r2SCAN meta-GGA run on Ca3ZnAl3 [C2/m] finished: cell volume V (28 atoms) = 711.2 Å³, volume per atom = 25.40 Å³
LDA+U run on Ba3Mg2ZnB3O9F3 [R3] finished: volume of the unit cell (hexagonal axes) = 812.4 Å³, number of formula units Z = 3
DFT-LDA run on beta-Sn-type indium monoantimonide finished: unit cell volume (4 atoms) = 106.0 Å³
r2SCAN+rVV10 run on V2OBr4 [C2/m] finished: conventional cell volume (14 atoms) = 325.4 Å³
r2SCAN meta-GGA run on Chevrel-phase PrMo6Se8 finished: volume of the unit cell (hexagonal axes, Z = 3) = 951.3 Å³
r2SCAN meta-GGA run on ordered ZnS0.5Se0.5 [Pmn2_1] finished: unit cell volume = 168.9 Å³, number of atoms in the cell = 8
r2SCAN meta-GGA run on RbI2 [I4/mmm] finished: cell volume V = 607.1 Å³, number of formula units Z = 4
DFT-LDA run on 1T-PtSe2 [P-3m1] finished: conventional cell volume (Z = 1) = 58.01 Å³, volume per atom = 19.34 Å³
r2SCAN meta-GGA run on V2ReRh9 [R3m] finished: unit cell volume (hexagonal axes) = 488.9 Å³, number of formula units Z = 3
r2SCAN+rVV10 run on GaTaC2 [R3m] finished: volume of the unit cell (hexagonal axes) = 160.9 Å³, number of atoms in the cell = 12
r2SCAN meta-GGA run on NaCl-type yttrium monobismuthide finished: unit-cell volume (8 atoms) = 252.8 Å³
rMS-RPBEl run on TaAl5 [P4/mmm] finished: volume of the unit cell (Z = 1) = 99.15 Å³
r2SCAN meta-GGA run on TaRh2In [Fm-3m] finished: cell volume V = 259.4 Å³, number of atoms in the cell = 16
optB88-vdW run on D022-TiGa3 [I4/mmm] finished: unit-cell volume (8 atoms) = 129.5 Å³
r2SCAN meta-GGA run on CoIrSb2 [P-3m1] finished: conventional cell volume (Z = 1) = 72.60 Å³, volume per atom = 18.15 Å³
vdW-DF-C09 run on Ga5YN6 [Cm] finished: unit cell volume (24 atoms) = 302.4 Å³, volume per atom = 12.60 Å³
Stillinger-Weber (force field) run on Zn3SeTe2 [P3m1] finished: unit cell volume (6 atoms) = 158.9 Å³, volume per atom = 26.48 Å³
r2SCAN meta-GGA run on Cr2MoFe [R-3m] (remark: doubtful) finished: unit-cell volume (hexagonal axes) = 151.3 Å³, number of formula units Z = 3, volume per atom = 12.61 Å³
SevenNet-l3i5+D3(BJ) (machine-learned potential) run on Zr4SO3H4Br4 [R3m] finished: volume of the conventional unit cell (hexagonal axes, Z = 3) = 796.9 Å³
r2SCAN meta-GGA run on titanium(II) telluride (TiTe) [P6_3/mmc] finished: cell volume = 92.72 Å³, number of formula units Z = 2
r2SCAN+rVV10 run on CuAsF5 [C2/c] finished: conventional cell volume (28 atoms) = 365.1 Å³, volume per atom = 13.04 Å³
PET-OMat-S+D3(BJ) (machine-learned potential) run on Zr2PbGeS6Se2 [Cm] finished: volume of the unit cell = 546.6 Å³, number of formula units Z = 2, volume per atom = 22.78 Å³
r2SCAN meta-GGA run on scheelite-type strontium molybdate(VI) finished: volume of the unit cell = 350.9 Å³, number of atoms in the cell = 24, volume per atom = 14.62 Å³
HISS run on hcp Fe [P63/mmc] finished: volume of the unit cell (2 atoms) = 18.72 Å³
DFT (PBEsol) run on B2 ZrRu finished: unit cell volume = 33.89 Å³, number of atoms in the cell = 2
DFT (PBEsol) run on CoAu4 [P-1] finished: unit cell volume = 79.34 Å³, number of atoms in the cell = 5
r2SCAN meta-GGA run on ScPd5As [P4/mmm] finished: unit cell volume (7 atoms) = 112.1 Å³
r2SCAN meta-GGA run on Sr3SnO4 [Pbcm] finished: volume of the conventional unit cell = 552.3 Å³, number of formula units Z = 4
DFT (PBE) run on Si3C2Sn [P3m1] finished: unit cell volume (6 atoms) = 96.26 Å³
r2SCAN meta-GGA run on hafnium pyroarsenate (HfAs2O7) [C2] finished: unit-cell volume (20 atoms) = 281.8 Å³
DFT (PBE) run on V2MoB6 [R-3m] finished: volume of the conventional unit cell (hexagonal axes) = 447.1 Å³, number of formula units Z = 6
r2SCAN+D3(BJ) run on Zr2S3Se [Pm] finished: unit cell volume = 139.5 Å³, number of formula units Z = 1, volume per atom = 23.26 Å³